Computed values

We ran LDA on ScVTe10 (space group Amm2) (remark: another spin order may be lower) and found that its net moment per formula unit is 0.77 μB.